Computed values

Task: estimate the r2SCAN+rVV10 result for RbCuMgS2 (space group No. 67).
Answer: energy above the convex hull 12 meV atom⁻¹, cohesive energy 3.77 eV/atom and ρ_calc 3.33 g/cm³

Q: What does DFT (r2SCAN) give for gallium sesquisulfide (space group No. 44)?
A: The energy above the convex hull is 0.0 meV atom⁻¹, the cohesive energy is 3.72 eV/atom and the ρ_calc is 3.56 g/cm³.
When Ga2S3 (Cc) is measured, the cohesive energy is 3.92 eV per atom (heats of formation). When Ga2S3 (α) is measured, the density is 3.65 g/cm³.

Q: What does r2SCAN+rVV10 give for CuC5N2H5I (space group No. 2)?
A: The energy above the convex hull is 195 meV atom⁻¹, the cohesive energy is 4.73 eV/atom, the ρ_calc is 2.87 g/cm³ and the formation energy with SOC is -0.058 eV/atom.

Task: estimate the r2SCAN+U result for Pu2OCl3 (space group No. 12).
Answer: energy above the convex hull 15 meV atom⁻¹ and ρ_calc 6.93 g/cm³

Q: What does r2SCAN+rVV10 give for BaCu2ZrSe4 (space group No. 23)?
A: The energy above the convex hull is 136 meV atom⁻¹, the cohesive energy is 4.57 eV/atom and the ρ_calc is 5.27 g/cm³.

Q: What does DFT (r2SCAN) give for Na2Si3P3 (space group No. 12)?
A: The energy above the convex hull is 0.0 meV atom⁻¹, the cohesive energy is 3.67 eV/atom and the ρ_calc is 2.17 g/cm³.

Task: estimate the r2SCAN+rVV10 result for KNaGa2Br8 (space group No. 148).
Answer: energy above the convex hull 7 meV atom⁻¹, cohesive energy 2.96 eV/atom and ρ_calc 3.74 g/cm³

Q: What does r2SCAN+rVV10 give for NdSmGeI2 (space group No. 156) (remark: 4f levels left out)?
A: The energy above the convex hull is 3 meV atom⁻¹, the ρ_calc is 5.94 g/cm³ and the formation energy with SOC is -1.432 eV/atom.

Task: estimate the r2SCAN+rVV10 result for BaAg2OsCl8 (space group No. 2).
Answer: energy above the convex hull 56 meV atom⁻¹, cohesive energy 3.52 eV/atom, ρ_calc 4.67 g/cm³ and formation energy with SOC -1.216 eV/atom

Q: What does r2SCAN+rVV10 give for C15H9BrN6O8 (space group No. 2)?
A: The energy above the convex hull is 562 meV atom⁻¹, the cohesive energy is 4.92 eV/atom and the ρ_calc is 1.95 g/cm³.

Q: What does DFT (r2SCAN) give for CaSbF5 (space group No. 14)?
A: The energy above the convex hull is 14 meV atom⁻¹, the cohesive energy is 4.51 eV/atom, the ρ_calc is 4.20 g/cm³ and the formation energy with SOC is -3.216 eV/atom.

Q: What does DFT (r2SCAN) give for K2HgPdF6 (space group No. 14)?
A: The energy above the convex hull is 23 meV atom⁻¹, the cohesive energy is 3.29 eV/atom, the ρ_calc is 4.76 g/cm³ and the formation energy with SOC is -2.132 eV/atom.

Task: estimate the r2SCAN+U+rVV10 result for TlFe2Cl8 (space group No. 12).
Answer: energy above the convex hull 87 meV atom⁻¹, ρ_calc 3.27 g/cm³ and formation energy with SOC -0.933 eV/atom

Q: What does r2SCAN+U give for NbW3(PO4)6 (space group P1)?
A: The energy above the convex hull is 15 meV atom⁻¹ and the ρ_calc is 4.20 g/cm³.

Task: estimate the r2SCAN+rVV10 result for RbH2SeI (space group No. 51).
Answer: energy above the convex hull 35 meV atom⁻¹, cohesive energy 2.59 eV/atom, ρ_calc 3.12 g/cm³ and formation energy with SOC -0.651 eV/atom

Task: estimate the r2SCAN+U result for Cr2F7 (space group No. 74).
Answer: energy above the convex hull 26 meV atom⁻¹ and ρ_calc 3.27 g/cm³

Q: What does DFT (r2SCAN) give for GeIrTe (space group P21)?
A: The energy above the convex hull is 97 meV atom⁻¹, the cohesive energy is 4.78 eV/atom, the ρ_calc is 10.71 g/cm³ and the formation energy with SOC is -0.336 eV/atom.

Task: estimate the r2SCAN+rVV10 result for K2CuAsBr6 (space group No. 225).
Answer: energy above the convex hull 39 meV atom⁻¹, cohesive energy 2.82 eV/atom and ρ_calc 4.05 g/cm³

Task: estimate the r2SCAN+rVV10 result for cotunnite-type barium bromochloride.
Answer: energy above the convex hull 82 meV atom⁻¹, cohesive energy 4.42 eV/atom and ρ_calc 4.33 g/cm³
Experimentally, BaBrCl (Pnma) has a density of 4.5 g/cm³ (Eu-doped).

Q: What does r2SCAN+rVV10 give for AuS2O6F2 (space group No. 2)?
A: The energy above the convex hull is 34 meV atom⁻¹, the cohesive energy is 3.86 eV/atom, the ρ_calc is 4.22 g/cm³ and the formation energy with SOC is -1.239 eV/atom.

Task: estimate the r2SCAN+U result for CaCo3(P2O7)2 (space group No. 14).
Answer: energy above the convex hull 0.0 meV atom⁻¹ and ρ_calc 3.78 g/cm³

Task: estimate the r2SCAN+U result for LiMoF4 (space group No. 14).
Answer: energy above the convex hull 15 meV atom⁻¹ and ρ_calc 4.12 g/cm³

Task: estimate the r2SCAN+rVV10 result for HgCr2O7 (space group No. 145).
Answer: energy above the convex hull 13 meV atom⁻¹, cohesive energy 4.30 eV/atom, ρ_calc 5.05 g/cm³ and formation energy with SOC -1.478 eV/atom

Task: estimate the r2SCAN+U result for Co7Sb2O12 (space group No. 5).
Answer: energy above the convex hull 0.0 meV atom⁻¹, ρ_calc 5.89 g/cm³ and formation energy with SOC -1.427 eV/atom